Computed values

Hf3SnS7Se (space group P3m1, #156) / PET-OMat-S+D3(BJ) (machine-learned potential) / unit cell volume: 265.5 Å³ / number of formula units Z: 1
Mn2PtNi9 (space group P4/mmm, #123) / PET-OMat-S (machine-learned potential) / unit cell volume: 138.8 Å³ / number of formula units Z: 1
Pb2ZrSnO6 (space group R3m, #160) / revPBE / unit cell volume (hexagonal axes): 453.4 Å³ / number of atoms in the cell: 30
MgWRh2 (space group P4/mmm, #123) / PET-OMAD-S (machine-learned potential) / unit cell volume: 58.46 Å³ / number of formula units Z: 1
Mn4N3 (space group Pm-3m, #221) / r2SCAN / unit cell volume: 70.91 Å³ / number of formula units Z: 1
Sr2Cu3O5 (space group Immm, #71) / rev-vdW-DF2 / unit cell volume: 283.0 Å³ / number of atoms in the cell: 20 / volume per atom: 14.15 Å³
antimony selenide iodide (SbSeI) (space group Pnma, #62) / vdW-DF3-opt2 / unit cell volume: 377.3 Å³ / number of formula units Z: 4 / volume per atom: 31.44 Å³
K4SnPbSe2Te2 (space group Pm, #6) / TM / unit cell volume (Z = 1): 389.1 Å³ / volume per atom: 38.91 Å³
BaPb2 (space group Pnma) / PBEsol / unit cell volume (Z = 8): 853.8 Å³
Ti2MoCo9 (space group R3m, #160) / r2SCAN / unit cell volume (hexagonal axes, 36 atoms): 414.4 Å³ / volume per atom: 11.51 Å³
trilithium arsenide (Li3As) (space group P6/mmm, #191) / PBE / unit cell volume: 86.70 Å³ / number of atoms in the cell: 4 / volume per atom: 21.68 Å³
ScAgTe2 (space group P-421m, #113) / AM05 / unit cell volume (Z = 2): 204.5 Å³ / volume per atom: 25.57 Å³
ScZr2ZnCu2Al3 (space group Amm2, #38) / PET-OMAD-S (machine-learned potential) / unit cell volume: 298.8 Å³ / number of atoms in the cell: 18
HfAuAgZn (space group F-43m, #216) / r2SCAN / unit cell volume: 277.0 Å³ / number of formula units Z: 4
Rb2SrPuO4 (space group P2/m, #10) / r²SCAN+U / unit cell volume (Z = 1): 148.6 Å³
HfZrCN (space group I41md) / mBEEF / unit cell volume (Z = 4): 193.6 Å³
Ti3Ga (space group I4/mmm, #139) / r2SCAN / unit cell volume (Z = 2): 130.0 Å³ / volume per atom: 16.25 Å³
Nb4W2PtCu (space group R-3m, #166) / SevenNet-0 (machine-learned potential) / unit cell volume (hexagonal axes, 24 atoms): 400.0 Å³
Ag4Sn (space group I4/m) / r2SCAN / unit cell volume (Z = 2): 184.8 Å³
Cr3Ge (space group Fm-3m) / PBEsol / unit cell volume: 190.7 Å³ / number of formula units Z: 4 / volume per atom: 11.92 Å³
Li13Ge5 (space group P-3m1, #164) / PET-OMAD-S (machine-learned potential) / unit cell volume (Z = 1): 263.4 Å³
aluminum(III) oxide (Al2O3) (space group R-3, #148) / SevenNet-l3i5+D3(BJ) (machine-learned potential) / unit cell volume (hexagonal axes, 30 atoms): 270.1 Å³
RuCu4Al5 (space group P4/m, #83) / r2SCAN / unit cell volume: 129.6 Å³ / number of formula units Z: 1 / volume per atom: 12.96 Å³
Hf2TiN2 (space group C2/m, #12) / PET-MAD-S 1.6 (machine-learned potential) / unit cell volume (20 atoms): 260.5 Å³
Tl2SiBrI5 (space group I4mm, #107) / LDA / unit cell volume: 582.0 Å³ / number of atoms in the cell: 18
ScMg7 (space group R-3m) / r2SCAN / unit cell volume (hexagonal axes): 542.4 Å³ / number of formula units Z: 3
IrSn (space group Cmcm, #63) / r2SCAN / unit cell volume (Z = 4): 155.9 Å³ / volume per atom: 19.48 Å³
SnO2 (space group P3221) / r2SCAN / unit cell volume (9 atoms): 149.0 Å³
Li2Sc4HfV2N8 (space group P3m1, #156) / r2SCAN / unit cell volume: 175.1 Å³ / number of formula units Z: 1 / volume per atom: 10.30 Å³
NaCl-type lithium hydride / PBEsol+D3(BJ) / unit cell volume (Z = 4): 58.27 Å³
MgCd2ZnSe4 (space group Pm, #6) / PBE+D3(BJ) / unit cell volume: 216.0 Å³ / number of atoms in the cell: 8
ScGeTe3 (space group R-3) / r²SCAN+rVV10 / unit cell volume (hexagonal axes, 30 atoms): 934.5 Å³